As2BFeO6 in #15, temperature: 300 K by r2SCAN+U+rVV10 → frequency below which heat is carried in 100 nm grains (50%) 66 cm-1, frequency below which heat is carried in 100 nm grains (90%) 250 cm-1
AtHNa2 in #129 by r2SCAN with spin–orbit coupling → r2SCAN gap with the coupling 3.16 eV
orthorhombic B12C2Mg by DFT (r2SCAN) → mean Bader charge (Mg) 1.74 e, mean Bader charge (B) 0.16 e, mean Bader charge (C) -1.81 e
molybdenum trichloride in #221, under 1 GPa pressure by SCAN → reflectance at 589 nm 27.72 %, refractive index at 589 nm 0.361, extinction coefficient at 589 nm 0.383, refractive index at 193 nm 2.121
Ge3O12Sb4 in #220 by DFT (r2SCAN) → electron Frohlich coupling 3.73, electron polaron binding 230 meV, electron polaron mass 3.8 m_e, hole Frohlich coupling 4.70, hole polaron binding 294 meV
KSrNb2O6 (potassium strontium niobium oxide) in #123 by DFT (r2SCAN) → density 5.24 g/cm³, energy above competing phases -17 meV/atom, cohesive energy 6.24 eV/atom, states at Fermi level 0.18 per eV per atom
PtSSi in #29 by HSE06 with spin–orbit coupling → undoped Seebeck coefficient (900 K) -272 μV/K
SbO(AsO4) in C2/c by DFT (r2SCAN) → shear modulus 44.5 GPa, Young's modulus 114 GPa, Poisson ratio 0.28, density 4.89 g/cm³, hydrostatic bulk modulus 80.1 GPa, universal anisotropy index 2.1
K4SnSe4 (potassium tin selenide) in #114, (112) slab by r2SCAN+rVV10 → surface energy 0.33 J/m2
cubic pyrochlore terbium pyrogermanate by DFT (r2SCAN) → bulk modulus 218 GPa
Pd3CuZn4 intermetallic in #123 by DFT (r2SCAN) → bulk modulus 153 GPa
Fr2LiMoF6 (francium lithium molybdenum fluoride) in #225 by r2SCAN+U → electrons per atom (filled shells, Mo 4d) 3.9, band centre from the valence band top (filled shells, Mo 4d) -2.27 eV, electrons per atom (filled shells, F 2p) 5.7, band centre from the valence band top (filled shells, F 2p) -3.67 eV
Y3ScO6 (yttrium scandium oxide) in #148 by r2SCAN with spin–orbit coupling → valence spin splitting 0.00 meV, valence spin splitting coefficient α 0.00 eV Å, conduction spin splitting 0.00 meV, conduction spin splitting coefficient α 0.00 eV Å
LaTaPt2Sn2 intermetallic in #31 by DFT (r2SCAN) → field gradient Vzz (La) -6.13 ×10²¹ V/m², field gradient's asymmetry (La) 0.09, quadrupole coupling size (La) 30.5 MHz, highest NQR line (La) 6.53 MHz, field gradient Vzz (Ta) 5.22 ×10²¹ V/m², field gradient's asymmetry (Ta) 0.06
BaLaMnNbO6 in #1, temperature: 300 K by r2SCAN+U → lattice thermal conductivity (a) 2.9 W/(m K), lattice thermal conductivity (b) 2.5 W/(m K), lattice thermal conductivity (c) 2.5 W/(m K)
Ba3LaY2Te6 (barium lanthanum yttrium telluride) in #12 by r2SCAN+rVV10 → elastic constant (C11) 78.3 GPa, elastic constant (C12) 23.1 GPa, elastic constant (C13) 37.4 GPa, elastic constant (C22) 78.9 GPa, elastic constant (C23) 37.6 GPa, elastic constant (C33) 70.4 GPa
YRu2Si2 (yttrium ruthenium silicide) in #139 by DFT (r2SCAN) → highest mode slope 2.9 cm-1/GPa, highest mode Gruneisen parameter 1.14, least Gruneisen parameter of modes from 50 cm-1 0.75, bulk modulus 158 GPa
S2SeTeZn4 in #156 by Stillinger-Weber (force field) → volume 23.0 Å³/atom
MgCdSi2As4 in I-4, In on Cd's site by DD-RSH-CAM → transition level above valence band (+1/0) 1.92 eV, transition level below conduction band (+1/0) 0.03 eV
Pb4CdSnSe6 (lead cadmium tin selenide) in #164 by B1WC → computed smallest direct gap 0.793 eV
Cu2SSe2Si in #36 by DFT (r2SCAN) → strongest infrared line 369 cm-1, strongest infrared line's intensity 570 km/mol, total infrared intensity 1586 km/mol, highest polar longitudinal frequency 464 cm-1
IrPSe in P21/c, 193Ir Mössbauer spectrum by DFT (r2SCAN) → isomer shift against Ir metal (Ir) 0.11 mm/s
NpAlGa intermetallic in #191, P6/mmm ordering, 40% unlike pairs by HISS → computed band gap 0.00 eV
Bi2CuInO6 (bismuth copper indium oxide) in #14 by r2SCAN+rVV10 → density 9.14 g/cm³, energy above competing phases 90 meV/atom, cohesive energy 4.15 eV/atom